Simulation summary

Crystal	Symmetry	Case	Functional	Remark	Result
CsOH·2H2O	Pca21	interstitial Cs, in the growth that favours it most	r2SCAN with HSE06 band edges	-	formation energy with Fermi level at valence band top (charge +1) -1.74 eV; formation energy with Fermi level at valence band top (charge 0) 4.57 eV; formation energy with Fermi level at valence band top (charge -1) 11.81 eV
monoclinic ordered Mg0.5Zn0.5Se	Cm, no. 8	antisite selenium on the zinc sublattice, under growth conditions most conducive to the defect, on the 2a site at (0.75, 0, 0.25)	r2SCAN+rVV10 with HSE06 band edges	further charges may be stable	formation energy with Fermi level at valence band top (charge +2) 0.73 eV; formation energy with Fermi level at valence band top (charge +1) 1.05 eV; formation energy with Fermi level at valence band top (charge 0) 1.89 eV; formation energy with Fermi level at valence band top (charge -1) 3.88 eV; formation energy with Fermi level at valence band top (charge -2) 5.83 eV
tetragonal ordered Mg0.5Cd0.5Se	P-4m2, no. 115	antisite magnesium on the cadmium sublattice, in the growth environment that most promotes this defect	r2SCAN+rVV10 with HSE06 band edges	-	formation energy with Fermi level at valence band top (charge +2) 0.78 eV; formation energy with Fermi level at valence band top (charge 0) 0.01 eV
monoclinic Zn2MgTe3	Cc, no. 9	aluminum-on-zinc substitution, under growth conditions most conducive to the defect, on the 4a site at (0.0, 0.42, -0.0)	r2SCAN+rVV10 with HSE06 band edges	-	formation energy with Fermi level at valence band top (charge +1) -1.09 eV; formation energy with Fermi level at valence band top (charge -1) 3.45 eV
rhombohedral NiSrF6	R-3m, no. 166	missing fluorine atom, in the growth environment that most promotes this defect	r2SCAN with HSE06 band edges	-	formation energy with Fermi level at valence band top (charge 0) 0.68 eV
Mg2ZnN2	I4/mmm	interstitial H, in the growth that favours it most	r2SCAN with HSE06 band edges	-	formation energy with Fermi level at valence band top (charge +1) -0.11 eV; formation energy with Fermi level at valence band top (charge -1) 1.91 eV
chalcopyrite BeGeAs2	-	interstitial arsenic, in the growth environment that most promotes this defect	r2SCAN with HSE06 band edges	-	formation energy with Fermi level at valence band top (charge +3) 4.15 eV; formation energy with Fermi level at valence band top (charge +2) 3.77 eV; formation energy with Fermi level at valence band top (charge +1) 3.50 eV; formation energy with Fermi level at valence band top (charge 0) 3.86 eV; formation energy with Fermi level at valence band top (charge -1) 4.52 eV
monoclinic lanthanum oxyorthosilicate (La2SiO5)	C2/c, no. 15	hydrogen interstitial, in the growth environment that most promotes this defect	r2SCAN with HSE06 band edges	-	formation energy with Fermi level at valence band top (charge +1) -2.09 eV; formation energy with Fermi level at valence band top (charge -1) 4.82 eV
chalcopyrite BeSiAs2	I-42d, no. 122	aluminum-on-silicon substitution, in the growth environment that most promotes this defect	r2SCAN with HSE06 band edges	-	formation energy with Fermi level at valence band top (charge 0) 0.74 eV; formation energy with Fermi level at valence band top (charge -1) 0.80 eV
ScInO3	R-3	Sc on In's site, in the growth that favours it most	r2SCAN with HSE06 band edges	-	formation energy with Fermi level at valence band top (charge 0) 0.05 eV
monoclinic Ag3P11	Cm, no. 8	hydrogen interstitial, in the growth environment that most promotes this defect	r2SCAN with HSE06 band edges	-	formation energy with Fermi level at valence band top (charge +1) 0.69 eV; formation energy with Fermi level at valence band top (charge 0) 1.65 eV; formation energy with Fermi level at valence band top (charge -1) 2.13 eV
LiScO2	I41/amd	Cl on O's site, in the growth that favours it most	r2SCAN with HSE06 band edges	further charges may be stable	formation energy with Fermi level at valence band top (charge +1) -2.29 eV; formation energy with Fermi level at valence band top (charge 0) 2.91 eV
monoclinic AlTlGeS3	P2_1/m, no. 11	silicon-on-aluminum substitution, in the growth environment that most promotes this defect	r2SCAN with HSE06 band edges	-	formation energy with Fermi level at valence band top (charge +1) 0.81 eV; formation energy with Fermi level at valence band top (charge 0) 1.69 eV; formation energy with Fermi level at valence band top (charge -1) 2.58 eV
orthorhombic VMgAgO4	Pnma, no. 62	lithium-on-magnesium substitution, atomic chemical potentials pinned by the products of host decomposition	r2SCAN with HSE06 band edges	further charges may be stable	formation energy with Fermi level at valence band top (charge 0) 1.06 eV; formation energy with Fermi level at valence band top (charge -1) 1.83 eV
GaAlN2	Pmc21	interstitial N, in the growth that favours it most	r2SCAN with HSE06 band edges	further charges may be stable	formation energy with Fermi level at valence band top (charge +3) 2.92 eV; formation energy with Fermi level at valence band top (charge +2) 3.10 eV; formation energy with Fermi level at valence band top (charge +1) 3.53 eV; formation energy with Fermi level at valence band top (charge 0) 5.84 eV; formation energy with Fermi level at valence band top (charge -1) 8.71 eV
tetragonal strontium lanthanum gallate (SrLaGaO4)	I4mm, no. 107	missing lanthanum atom, in the growth environment that most promotes this defect	r2SCAN with HSE06 band edges	-	formation energy with Fermi level at valence band top (charge +3) 3.98 eV; formation energy with Fermi level at valence band top (charge +2) 4.31 eV; formation energy with Fermi level at valence band top (charge +1) 3.95 eV; formation energy with Fermi level at valence band top (charge 0) 4.82 eV; formation energy with Fermi level at valence band top (charge -2) 7.08 eV; formation energy with Fermi level at valence band top (charge -3) 8.71 eV
calcium titanate-type magnesium aluminate	-	chromium-on-magnesium substitution, in the growth environment that most promotes this defect	r2SCAN with HSE06 band edges	-	formation energy with Fermi level at valence band top (charge +2) -3.71 eV; formation energy with Fermi level at valence band top (charge +1) -2.58 eV; formation energy with Fermi level at valence band top (charge 0) 1.26 eV; formation energy with Fermi level at valence band top (charge -1) 7.90 eV
trigonal ordered Mg0.2Zn0.8S	P3m1, no. 156	hydrogen interstitial, in the growth environment that most promotes this defect	r2SCAN with HSE06 band edges	-	formation energy with Fermi level at valence band top (charge +1) 0.33 eV; formation energy with Fermi level at valence band top (charge 0) 2.82 eV; formation energy with Fermi level at valence band top (charge -1) 3.94 eV
monoclinic HfMg2O4	C2/m, no. 12	aluminum-on-magnesium substitution, in the growth environment that most promotes this defect	r2SCAN with HSE06 band edges	further charges may be stable	formation energy with Fermi level at valence band top (charge +1) -4.23 eV; formation energy with Fermi level at valence band top (charge 0) 0.70 eV; formation energy with Fermi level at valence band top (charge -1) 6.99 eV
Sr3B2S6	C2/c	S on B's site, in the growth that favours it most	r2SCAN with HSE06 band edges	-	formation energy with Fermi level at valence band top (charge +1) 0.04 eV; formation energy with Fermi level at valence band top (charge 0) 1.14 eV; formation energy with Fermi level at valence band top (charge -1) 2.50 eV; formation energy with Fermi level at valence band top (charge -2) 5.35 eV; formation energy with Fermi level at valence band top (charge -3) 7.89 eV
monoclinic RuBiSe	P2_1/c, no. 14	antimony-on-selenium substitution, in the growth environment that most promotes this defect	r2SCAN with HSE06 band edges	-	formation energy with Fermi level at valence band top (charge 0) 0.98 eV; formation energy with Fermi level at valence band top (charge -1) 0.99 eV
o'-P2O5	Pnma	O vacancy, site 8d at 0.13 0.0 0.29, in the growth that favours it most	r2SCAN+rVV10 with HSE06 band edges	-	formation energy with Fermi level at valence band top (charge +2) -3.87 eV; formation energy with Fermi level at valence band top (charge 0) 1.67 eV; formation energy with Fermi level at valence band top (charge -1) 6.78 eV; formation energy with Fermi level at valence band top (charge -2) 11.92 eV
triclinic W2CuYO8	P-1, no. 2	fluorine-on-oxygen substitution, 2i site, fractional coordinates 0.49, 0.27, 0.07, growth regime where this defect forms most readily	r2SCAN with HSE06 band edges	-	formation energy with Fermi level at valence band top (charge +1) 0.34 eV; formation energy with Fermi level at valence band top (charge 0) 1.75 eV; formation energy with Fermi level at valence band top (charge -1) 4.79 eV
Ag2InGaTe4	I-4	Te vacancy, in the growth that favours it most	r2SCAN+rVV10 with HSE06 band edges	-	formation energy with Fermi level at valence band top (charge +2) 1.67 eV; formation energy with Fermi level at valence band top (charge +1) 2.38 eV; formation energy with Fermi level at valence band top (charge 0) 1.98 eV; formation energy with Fermi level at valence band top (charge -1) 2.47 eV; formation energy with Fermi level at valence band top (charge -2) 3.35 eV
orthorhombic LiSi2N3	Cmc2_1, no. 36	praseodymium-on-lithium substitution, in the growth environment that most promotes this defect	r2SCAN with HSE06 band edges	-	formation energy with Fermi level at valence band top (charge +2) -2.93 eV; formation energy with Fermi level at valence band top (charge +1) 0.99 eV; formation energy with Fermi level at valence band top (charge 0) 5.68 eV; formation energy with Fermi level at valence band top (charge -1) 10.96 eV; formation energy with Fermi level at valence band top (charge -2) 16.42 eV
monoclinic Ta3LaO9	P2_1/m, no. 11	missing lanthanum atom, in the growth environment that most promotes this defect	r2SCAN with HSE06 band edges	By its imaginary polar vibration the perfect crystal would distort at 0 K, and these numbers are for the undistorted form	formation energy with Fermi level at valence band top (charge +3) 4.59 eV; formation energy with Fermi level at valence band top (charge +1) 5.25 eV; formation energy with Fermi level at valence band top (charge 0) 5.97 eV; formation energy with Fermi level at valence band top (charge -1) 6.88 eV; formation energy with Fermi level at valence band top (charge -2) 7.62 eV; formation energy with Fermi level at valence band top (charge -3) 8.72 eV
triclinic antimony trisulfide (Sb2S3)	P-1, no. 2	chlorine-on-sulfur substitution, 2i site, fractional coordinates 0.06, 0.09, 0.38, growth regime where this defect forms most readily	r2SCAN+rVV10 with HSE06 band edges	further charges may be stable	formation energy with Fermi level at valence band top (charge +1) -0.43 eV; formation energy with Fermi level at valence band top (charge 0) 1.17 eV; formation energy with Fermi level at valence band top (charge -1) 2.63 eV
alpha-strontium phosphate	R-3m, no. 166	barium-on-strontium substitution, under growth conditions most conducive to the defect, on the 3a site at (0, 0, 0)	r2SCAN with HSE06 band edges	further charges may be stable	formation energy with Fermi level at valence band top (charge 0) 0.39 eV
B1 strontium telluride	-	iron-on-strontium substitution, in the growth environment that most promotes this defect	r2SCAN+rVV10 with HSE06 band edges	-	formation energy with Fermi level at valence band top (charge +2) 1.64 eV; formation energy with Fermi level at valence band top (charge +1) 1.20 eV; formation energy with Fermi level at valence band top (charge 0) 1.70 eV; formation energy with Fermi level at valence band top (charge -1) 3.38 eV; formation energy with Fermi level at valence band top (charge -2) 6.58 eV
Mo2Se3S	P3m1	Nb on Mo's site, site 1a at 0 0 0, in the growth that favours it most	r2SCAN+rVV10 with HSE06 band edges	-	formation energy with Fermi level at valence band top (charge 0) 0.19 eV; formation energy with Fermi level at valence band top (charge -1) 0.28 eV
orthorhombic HfBa3F10	Cmcm, no. 63	missing fluorine atom, at (0, 0.4, 0.04), Wyckoff 8f, defect E_form minimized over allowed chemical potentials	r2SCAN with HSE06 band edges	-	formation energy with Fermi level at valence band top (charge +1) -6.42 eV; formation energy with Fermi level at valence band top (charge 0) 1.11 eV; formation energy with Fermi level at valence band top (charge -1) 9.57 eV
orthorhombic BeCdSe2	Pna2_1, no. 33	fluorine-on-selenium substitution, under growth conditions most conducive to the defect, on the 4a site at (0.11, 0.15, 0.6)	r2SCAN with HSE06 band edges	-	formation energy with Fermi level at valence band top (charge +1) 0.37 eV; formation energy with Fermi level at valence band top (charge 0) 2.37 eV; formation energy with Fermi level at valence band top (charge -1) 3.92 eV; formation energy with Fermi level at valence band top (charge -2) 7.42 eV